Calculated properties

DFT (PBEsol) predicts that Ta2ZnC (P-3m1, No. 164) has a modulus of rigidity of 110 GPa and an E of 278 GPa.
r2SCAN meta-GGA gives Pt5GeSb (P4/mmm, No. 123) an absolute value of the nuclear quadrupole coupling constant of antimony of 67.0 MHz and a highest Sb NQR frequency of 20.1 MHz.
r2SCAN+rVV10 predicts that PdGeS3 (C2/m, No. 12) has an avg. Bader charge (Pd) of 0.38 e, an avg. Bader charge (Ge) of 1.38 e and an avg. Bader charge (S) of -0.59 e.
DFT (PBEsol) gives Co2IrCu2Al3 (Pmm2, No. 25) a total magnetic moment per atom of 0.11 μB/atom.
r2SCAN meta-GGA gives NbMo4 (C2/m) a lightness in the CIE L*a*b* color space of 82, an a* of -1, a colour coordinate b* of 0.00 and a C* (CIELAB color) of 1.
r2SCAN meta-GGA gives Ta6O13 (C2/m, No. 12) an E_form of -2.87 eV per atom.
DFT (PBEsol) gives MgO2 (Pnnm) a maximum zone-centre vibrational frequency of the computational cell of 922.4 cm-1.
r2SCAN+rVV10 with HSE06 band edges gives a Nb-on-Cu antisite defect in sulvanite Cu3NbTe4 (P-43m, No. 215) (optimal growth conditions for forming the defect) an E_form (E_F at midgap) of 1.89 eV.
HSE06 hybrid DFT predicts that ScTiPtGa (P4mm, No. 99) has a lowest optical-branch frequency at the BZ center (negative for an imaginary mode) of 96.36 cm-1.
r2SCAN with HSE06 band edges predicts that the a-HfO2/largely disordered BaRe interface, interfacial oxygen 4.5 nm⁻² (remark: a learned potential made the glass; doubtful) has a p-type Schottky barrier of 4.518 eV.
r2SCAN+rVV10 shifted to the HSE06 gap gives K2Zn2AsP (P-6m2, No. 187) a calculated blueshift of the absorption onset from the bandgap of 0.05 eV and a maximum theoretical PV efficiency for a 0.5-micrometer-thick absorber (direct absorption only) of 30.1 %.
r2SCAN+U gives Na2LiTiF6 (P21/c, No. 14) a volumetric mass density of 3.14 g/cm^3 and an energy relative to competing phases of 4 meV/atom.
r2SCAN+U+rVV10 gives Rb3TiBr6 (P21/c, No. 14) an avg. Bader charge (Rb) of 0.85 e, an avg. Bader charge (Ti) of 1.83 e and an avg. Bader charge (Br) of -0.73 e.
r2SCAN+rVV10 gives a-Ca10.3O62.1Al6.9Si20.7 (remark: a learned potential made the glass) a high-frequency dielectric constant ε_∞ of 2.55 and a static dielectric constant ε_0 of 7.31.
r2SCAN+rVV10 gives Ca(H2PO4)2·H2O (P-1) an rms vibrational amplitude of Ca in the a direction at 298 K of 0.095 Å, a u_rms(Ca) along b at 298 K of 0.097 Å, a r.m.s. amplitude of thermal vibration of Ca along the c-axis at T = 298 K of 0.100 Å, an rms vibrational amplitude of H in the a direction at 298 K of 0.176 Å, a u_rms(H) along b at 298 K of 0.176 Å and a r.m.s. amplitude of thermal vibration of H along the c-axis at T = 298 K of 0.164 Å.
r2SCAN meta-GGA gives SrNiZnGe2 (I-4m2, No. 119) an absolute value of the nuclear quadrupole coupling constant of nickel of 4.17 MHz, a highest Ni NQR frequency of 2.09 MHz, a zinc electric field gradient (V_zz) of -0.41 ×10²¹ V/m², an asymmetry parameter η of the Zn EFG tensor of 0.00, an absolute value of the nuclear quadrupole coupling constant of zinc of 1.21 MHz and a highest Zn NQR frequency of 0.362 MHz.
r2SCAN meta-GGA predicts that In2GaTe3 (P-3m1, No. 164) has a cell length a of 4.323 Å and a c-axis length of 10.63 Å.
r2SCAN meta-GGA predicts that CaPuO2Br (P21/m, No. 11) has an electron effective mass along the b axis of 1.9 m0.
r2SCANh predicts that SrRu2Rh2B4 (P-4) has a total magnetic moment per atom of 0.00 μB/atom.
PBEsol, from the optical spectrum gives Mg2PtAuSnSb (R3m, No. 160) (wavelength: 633, thickness: 10) a plasma frequency of the conduction electrons of 6.01 eV.
r2SCAN meta-GGA predicts that Ti3Ag2 (I4/mmm, No. 139) has a maximum magnetic moment on an individual atom of 1.17 μB, a volume magnetization μ_0M of 0.06 T, an absolute DOS spin polarization at E_F of 31 % and an E(lowest non-FM order) − E(FM) of -87 meV per magnetic atom.
r2SCAN+rVV10 with HSE06 band edges predicts that vanadium incorporated on the Zn sublattice in CdZn4Te4S (Imm2, No. 44) (crystallographic site 4d, (x, y, z) = (0, 0.41, 0.05)) (remark: further charges may be stable) has a 0–0 transition energy for electron capture starting from charge state +1 of 1.15 eV, a lattice relaxation energy for electron capture by the +1 charge state of 0.25 eV, a mean phonon energy ħω for electron capture at q = +1 of 24 meV, a lower-bound estimate of the Huang–Rhys parameter S for electron trapping in charge state +1 of 10.5, a classical electron capture barrier for charge state +1 of 0.83 eV and a luminescence band maximum for radiative capture of an electron by the defect with charge +1 of 0.90 eV.
WC gives the (100) surface plane of SrRhGa3 (I4mm, No. 107) (10.8 Å thin film) an electronic DOS in a window of about ±0.2 eV centered on the Fermi energy of 0.538 states/eV per atom.
r2SCAN+rVV10 gives AgInTe2 (I-42d) an electron band mass of 0.08 m0.
PBEsol+D3(BJ) predicts that CuHg2AlSe2S2 (Fmm2, No. 42) has a volume per atom of 22.8 A^3/atom.
r2SCAN meta-GGA predicts that TlPHS3 (C2/m, No. 12) has an n-type DOS effective mass of 0.58 m0, a N_c at 300 K of 1.1e+19 per cm³, an energy offset of the second conduction band from the first of 0.24 eV, a m_h* of 1.1 m0, a valence-band density-of-states effective mass of 2.4 m0 and a hole effective density of states (Nv) at 300 K of 9.4e+19 per cm³.
r2SCAN meta-GGA gives fct CoPt a compression modulus of 230 GPa.
r2SCAN+rVV10 gives CsTaVS5 (P-1, No. 2) a volume per atom of 25.7 A^3/atom.
r2SCAN meta-GGA gives Y5W2C7 (Cmmm, No. 65) a mean interband ε″ (800–2500 nm) of 17.
r2SCAN+rVV10 predicts that F-43m InAs(100) on F-43m CdS(100), fit 2 has a valence band offset of InAs with respect to CdS of 0.94 eV.
PBEsol+DMFT gives CMo2 (P-3m1) (+0.75% biaxial strain in the (10-10) plane) a largest persistent d-electron local moment in the paramagnet of 0.061 μB, a largest instantaneous d-shell moment m_inst of 1.749 μB and a quasiparticle mass renormalisation of 1.104.
r2SCAN+rVV10 predicts that the (11-1) surface plane of RuAsSe (P21, No. 4) (remark: may be polar) has a surface energy γ of 1.52 J m-2.